Au2 Sr1 Zn2 [#129] by MACE-MPA-0 (machine-learned potential) → volume of the conventional unit cell 220.5 Å³, number of atoms in the cell 10
As1 P1 Si2 [#160] by rev-vdW-DF2 → cell volume V (hexagonal axes) 260.9 Å³, number of formula units Z 3
Al3 As1 B1 P3 [#156] by r2SCAN+D3(BJ) → cell volume V 149.7 Å³, number of atoms in the cell 8, volume per atom 18.71 Å³
ordered RbTa0.5Nb0.5O3 [#44] by MACE-MPA-0 (machine-learned potential) → unit cell volume 282.7 Å³, number of atoms in the cell 20, volume per atom 14.13 Å³
hcp Ru [P63/mmc] by LDA → volume of the unit cell 26.17 Å³, number of atoms in the cell 2, volume per atom 13.08 Å³
Al2SeS [P-6m2] by PBE+D3(BJ) → volume of the unit cell (8 atoms) 183.1 Å³
Bi1 Pd3 [#221] by r2SCAN+rVV10 → unit-cell volume 67.96 Å³, number of formula units Z 1
Na2ZnSi [Cmcm] by r2SCAN → cell volume 361.3 Å³, number of formula units Z 4
SrRuRhB2 [I-4m2] by r2SCAN → unit cell volume (10 atoms) 165.2 Å³, volume per atom 16.52 Å³
Al7 As3 P4 [#160] by GFN1-xTB (tight binding) → conventional cell volume (hexagonal axes) 901.0 Å³, number of atoms in the cell 42
SrLaZnNbO6 [F-43m] by PBEsol+U → conventional cell volume 504.1 Å³, number of formula units Z 4
Cu1 Rh3 Y2 [#166] by r2SCAN → volume of the conventional unit cell (hexagonal axes, 18 atoms) 309.7 Å³, volume per atom 17.21 Å³